1. Zr2TiPt3GeSi2 in Imm2: DFT-r2SCAN cell volume 332.5 Å³, number of formula units Z 2, volume per atom 18.47 Å³
2. Sc9ThN10 in P4/m, no. 83: DFT-r2SCAN cell volume 242.8 Å³, number of atoms in the cell 20, volume per atom 12.14 Å³
3. Ba3CrSbO3 in P6_3/m, no. 176: r2SCAN+rVV10 cell volume (Z = 2) 379.7 Å³
4. BaSrTiSnO6 in I-4, no. 82: rigid-ion Morse (force field) (remark: doubtful) cell volume 261.6 Å³, number of formula units Z 2
5. B1 scandium(III) nitride: DFT-PBEsol cell volume 89.02 Å³, number of formula units Z 4, volume per atom 11.13 Å³
6. BaWN3 in C2/m, no. 12: DFT-r2SCAN cell volume (20 atoms) 337.6 Å³
7. MnFeSi4 in P4/mmm, no. 123: PET-OMat-S (machine-learned potential) cell volume 76.59 Å³, number of formula units Z 1, volume per atom 12.76 Å³
8. CrAg3 in I4/mmm, no. 139: PET-OMat-S (machine-learned potential) cell volume 139.6 Å³, number of atoms in the cell 8
9. lanthanum lutetium oxide in P3m1, no. 156: PET-OMat-S (machine-learned potential) cell volume (5 atoms) 73.52 Å³
10. bcc elemental barium: DFT-PBEsol cell volume 117.1 Å³, number of atoms in the cell 2, volume per atom 58.54 Å³
11. TiNi4Cd3 in I4/mmm, no. 139: BEEF-vdW cell volume (Z = 2) 241.7 Å³
12. Sb2OS2 in C2/m: r2SCAN+rVV10 cell volume (Z = 4) 439.0 Å³
13. Li2CdPbO4 in I-42m, no. 121: DFT-r2SCAN (remark: doubtful: it relaxed to a cell whose proportions differ from the given one's by over 8%) cell volume 201.4 Å³, number of atoms in the cell 16
14. ScIrAs in P-62m, no. 189: PET-MAD-S 1.6 (machine-learned potential) cell volume 147.5 Å³, number of atoms in the cell 9
15. cubic Li3Bi in Fm-3m: PET-MAD-S 1.6+D3(BJ) (machine-learned potential) cell volume (16 atoms) 287.5 Å³
16. ScTc in Pm-3m, no. 221: DFT-r2SCAN cell volume 33.80 Å³, number of atoms in the cell 2
17. Au2PbSnO4 in P-3m1, no. 164: DFT (LDA) cell volume 128.7 Å³, number of formula units Z 1, volume per atom 16.09 Å³
18. Ra2LaBiO6 in Fm-3m: DFT-r2SCAN cell volume (Z = 4) 706.8 Å³
19. In2Ga2P3As in R3m, no. 160: DFT-PBEsol cell volume (hexagonal axes) 560.7 Å³, number of formula units Z 3
20. anatase-type zirconium(IV) oxide: MACE-MPA-0 (machine-learned potential) cell volume (Z = 4) 179.9 Å³
21. Ca2Y6Ga3Si in I4mm, no. 107: DFT-PBEsol cell volume 631.3 Å³, number of atoms in the cell 24, volume per atom 26.31 Å³
22. Ti3Pd8In5 in Pm-3m, no. 221: DFT-r2SCAN cell volume 266.9 Å³, number of atoms in the cell 16
23. Ti6Mn9Ga2Si in P6_322, no. 182: DFT-PBEsol cell volume (Z = 2) 454.3 Å³
24. Ca2LaInSeS3 in Pm: MS1 cell volume (8 atoms) 213.5 Å³, volume per atom 26.69 Å³
25. tetragonal perovskite lead(II) titanate: DFT-r2SCAN cell volume (Z = 1) 66.21 Å³
26. Nb2HfN3 in C2/m, no. 12: DFT-PBEsol cell volume (Z = 4) 259.7 Å³
27. Fe3PtNi2 in P4/mmm, no. 123: LAK cell volume 76.99 Å³, number of formula units Z 1
28. Cs3Na2Ni2F12 in Cm, no. 8: r2SCAN+U cell volume 632.3 Å³, number of formula units Z 2
29. InTiSe2 in P-6m2, no. 187: DFT-r2SCAN cell volume (Z = 1) 90.36 Å³
30. ordered NaCl0.5Br0.5 in P-4m2, no. 115: DFT-r2SCAN cell volume 128.3 Å³, number of atoms in the cell 4
31. V5Fe4Zn in P4/mmm, no. 123: DFT-r2SCAN cell volume 131.7 Å³, number of formula units Z 1
32. Y2C2Se in C2/c, no. 15: DFT-r2SCAN cell volume 366.0 Å³, number of atoms in the cell 20